| formula | symmetry | system | theory | result |
|---|---|---|---|---|
| Y8Pd2Au | C2/m | - | r²SCAN | formation energy per atom -0.48 eV per atom |
| Ga2UCl6 | P21/c | - | r²SCAN+U | electron mass parallel to the a-axis 32 m0 |
| LiTl2MnF6 | I4/mmm | - | r²SCAN with spin–orbit coupling | orbital magnetic moment of manganese with spins along c -0.027 μB |
| dirubidium trimolybdate | C2/c | - | r²SCAN | average Bader volume of Rb 26.5 Å3; average Bader volume of Mo 10.0 Å3; average Bader volume of O 17.6 Å3 |
| magnesium zinc manganese oxide (Mg30ZnMnO32) | P4/mmm | - | r²SCAN+U | magnetic polarization J 0.097 T |
| calcium tungsten boride (CaW2B6) | Immm | - | r²SCAN | density of states at the Fermi energy including spin-orbit interaction 0.28 per eV per atom; atomisation energy per atom including spin-orbit effects 6.42 eV per atom |
| rubidium sodium manganese bromide (Rb3Na3MnBr8) | R-3m | - | r²SCAN with spin–orbit coupling | magnetocrystalline anisotropy coefficient 0.0072 MJ/m³; MCA energy 0.022 meV per magnetic atom; spin-only saturation magnetization μ₀M_s 0.12 T |
| intermetallic Hf2Pt3Ag | P4mm | - | r²SCAN | electric field gradient Vzz at Ag -5.16 ×10²¹ V/m²; quadrupole asymmetry parameter for silver 0.00 |
| hafnium oxide (Hf4O) | Cmce | - | r²SCAN | mean imaginary part of the interband dielectric function from 800 to 2500 nm 28 |
| rubidium lithium tin oxide (Rb2Li14Sn3O14) | Immm | - | r²SCAN | convex hull distance ΔE_hull 0.0 meV atom⁻¹; cohesion energy 4.22 eV per atom; theoretical density 4.05 g cm⁻³; heat of formation with spin-orbit effects included -2.002 eV per atom |
| rutile germanium(IV) oxide | - | oxygen vacancy defect neighboring aluminum replacing germanium | PBE0 | binding energy of the complex (Al_Ge⁻¹ + Vac_O⁺² → (Al_Ge–Vac_O)⁺¹, positive means attraction) 0.87 eV; binding energy of the complex (Al_Ge⁻¹ + Vac_O⁰ → (Al_Ge–Vac_O)⁻¹, positive means attraction) 0.24 eV |
| vanadium oxide (VO3) | C2/m | chlorine replacing oxygen (site 4 of 6), 1 out of 24 | rVV10 | unit-cell parameter a 11.68 Å; lattice parameter b 3.633 Å; c-axis lattice parameter 11.81 Å; mean dopant-site bond length (CN = 3) 2.532 Å; relative change in mean atomic volume 11.34 % |